Simulation summary

r²SCAN predicts that intermetallic LaCu3Al2 (Cmmm) has a hyperbolic window width of 0.00 eV and an average interband dielectric loss factor ε″ over the 800–2500 nm band of 29.

HSE06 gives BaCoIrO6 (barium cobalt iridium oxide) (P312) a max abs(m) in O atomic spheres of 0.12 μB.

HSE06 gives MgInGaTe4 (magnesium indium gallium telluride) (I-4) an E_f of -0.6 eV per atom.

r²SCAN gives intermetallic Hg2In3 (R-3m) an ωp,mid/ωp,max (principal values) of 0.98, an α_sol (flat surface) of 16 %, a T_vis (daylight, 10 nm thick film) of 18 %, a plasmonic figure of merit −ε′/ε″ at 633 nm of 1.22, a reflectivity R(λ = 633 nm) of 76 % and a ΔR between polarizations at 633 nm of 6 points.

PET-OMat-S (machine-learned potential) gives Mg2Ni3Si (magnesium nickel silicide) (R-3m) a lowest optical phonon frequency at Γ (imaginary shown as negative) of 113.9 1/cm.

r2SCAN+U predicts that Ba2NbWO6 (barium niobium tungsten oxide) (Fm-3m) has a me* of 0.70 m_e.

PBEsol gives MgCd7SSe7 (P3m1) (-1.5% biaxial strain in the (0001) plane, other dimensions held) a strain energy of 4.693 meV per atom and an average in-plane stress (tensile positive) of -1.882 GPa.

r²SCAN predicts that La2PtCu3As4 (lanthanum platinum copper arsenide) (P-4m2) has an unscreened Drude plasma energy of 4.08 eV, a minimum principal-axis bare plasma energy ħω_p,min of 2.10 eV, an energy of the lowest-lying plasmon of 14.94 eV, a solar absorptance αs (opaque) of 46 %, a visible transmittance T_vis at a film thickness of 10 nm of 23 % and a hyperbolic window width of 0.00 eV.

r2SCAN shifted to the HSE06 gap predicts that elpasolite Cs2NaLuF6 has a photon energy hν at the 10 per micron onset of direct absorption of 10.52 eV, a 589 nm absorption coefficient due to k-conserving transitions of 0.00 per μm and an ideal PCE at 0.5 μm absorber thickness (direct transitions only) of 0.0 %.

r²SCAN predicts that neutral antisite Ga on the Zr sublattice (Ga_{Zr}) (site 3 of 4) in C1 Ga4 N3 Zr8 (P-3m1) (48-atom cell) has a mean outward relaxation of the nearest neighbours around the defect of 0.146 Å and a maximum change in position of a host atom of 0.399 Å.

Stillinger-Weber (force field) gives ordered CdS0.6Te0.4 (I-4m2) (-0.75% uniaxial strain along [001]) (remark: without LO-TO splitting) a highest optical phonon frequency at Γ of 376 1/cm.

HSE06 predicts that a (110)-oriented surface of Sr2RuH6 (strontium ruthenium hydride) (Fm-3m) (5.3 Å film) has a surface energy σ of 0.7 J m⁻².

r²SCAN gives Sr2PdPtO6 (R-3) an E_f of -1.6 eV per atom.

PBEsol+DMFT gives CuAs2O6 (P-1) (-2.4% uniaxial strain along [010]) a calculated bandgap of 3.4 eV.

BEEF-vdW predicts that intermetallic MgPd2Sn (Fm-3m) has a lowest optical phonon frequency at Γ (imaginary shown as negative) of 94.44 1/cm.

r2SCAN+rVV10 gives amorphous Si45As25Se30 (remark: a learned potential made the glass; this method failed its lab check; its conductivities tend to be low) an Allen-Feldman thermal conductivity at 600 K of 0.227 W m⁻¹ K⁻¹.

r²SCAN predicts that the (110) Ba1 F4 O1 Ti1 surface (Pbcm) (F termination above Ba) has a Δz of surface F (positive away from the slab center) of -0.07 Å.

r2SCAN + SOC gives MnCoP2 (P21/m) a Co orbital magnetic moment (spin quantization axis along b) of 0.003 μB.

r²SCAN predicts that CeMgPN (R-3m) has a Ce 5d PDOS per atom integrated over occupied states of 2.0, a Ce 5d-band center vs. VBM (occupied states) of -2.83 eV, a Ce 4f PDOS per atom integrated over occupied states of 1.0, a Ce 4f-band center vs. VBM (occupied states) of -1.02 eV, a P 3p PDOS per atom integrated over occupied states of 4.6 and a P 3p-band center vs. VBM (occupied states) of -1.69 eV.

HSE03 predicts that the (001) surface of Nb6Mo5Ge (Immm) (6.8 Å film) has a vacuum work function of 4.9 eV.

HSE06 gives the (100) Al2 Ge1 Mg1 N4 surface (I-42m) (9.0 Å film) a surface EA of 5.8 eV.

r²SCAN gives intermetallic Nd2Mg (Cmcm) (remark: 4f moments left out; the magnetic order is undecided) a net magnetic moment μ of 0.0 μB per atom.

r²SCAN gives intermetallic PtCu5Ga2 (Pbam) a reflectivity for light of wavelength 450 nm of 55 %, a reflectivity for light of wavelength 550 nm of 61 %, a reflectivity for light of wavelength 633 nm of 64 % and a reflectivity for light of wavelength 650 nm of 66 %.

r²SCAN predicts that GaTaO4 (gallium tantalum oxide) (Pnc2) has a modulus of rigidity (G) of 85.2 GPa, an elastic modulus of 226 GPa, a Poisson's ratio (μ) of 0.32, a crystal density of 8.19 g/cm³, a bulk modulus of elasticity of 213 GPa and a universal anisotropy index A^U of 0.27.